{"formula": "vanadium selenide (V₃Se)", "sg": "No. 121", "xc": "PBEsol+DMFT", "Sommerfeld coefficient γ [mJ/(mol K²)]": 15.184}
{"formula": "iron aluminum boride (Fe₃Al₂B₂)", "sg": "No. 65", "case": "(110)-oriented surface, 5.7 Å thin film", "xc": "PBEsol+DMFT", "Sommerfeld coefficient γ [mJ/(mol K²)]": 66.080}
{"formula": "vanadium aluminum iron nitride (V₆AlFeN₂)", "sg": "No. 38", "xc": "PBEsol+DMFT", "Sommerfeld coefficient γ [mJ/(mol K²)]": 29.14}
{"formula": "zirconium titanium aluminum phosphide (ZrTi₅AlP₂)", "sg": "No. 38", "xc": "PBEsol+DMFT", "Sommerfeld coefficient γ [mJ/(mol K²)]": 9.756}
{"formula": "titanium cobalt boride (TiCo₂B₄)", "sg": "No. 71", "xc": "PBEsol+DMFT", "Sommerfeld coefficient γ [mJ/(mol K²)]": 7.903}
{"formula": "YRhPdZn", "sg": "F-43m", "xc": "PBEsol+DMFT", "Sommerfeld coefficient γ [mJ/(mol K²)]": 6.300}
{"formula": "calcium rhodium zinc boride (CaRh₂Zn₂B)", "sg": "No. 123", "xc": "PBEsol+DMFT", "Sommerfeld coefficient γ [mJ/(mol K²)]": 5.340}
{"formula": "Co-Ni-Al compound CoNi₃Al₃", "sg": "No. 44", "case": "(110)-oriented surface, 10.5 Å thin film", "xc": "PBEsol+DMFT", "Sommerfeld coefficient γ [mJ/(mol K²)]": 28.861}
{"formula": "hafnium niobium indium carbide (HfNbInC)", "sg": "No. 164", "xc": "PBEsol+DMFT", "Sommerfeld coefficient γ [mJ/(mol K²)]": 2.292}
{"formula": "strontium cobalt zinc phosphide (SrCoZnP)", "sg": "No. 129", "case": "(101)-oriented surface, 7.0 Å thin film", "xc": "PBEsol+DMFT", "Sommerfeld coefficient γ [mJ/(mol K²)]": 5.108}
{"formula": "LiOPV", "sg": "No. 51", "xc": "PBEsol+DMFT", "Sommerfeld coefficient γ [mJ/(mol K²)]": 17.172}
{"formula": "V4Fe5Ga", "sg": "P4/mmm", "xc": "PBEsol+DMFT", "Sommerfeld coefficient γ [mJ/(mol K²)]": 82.12}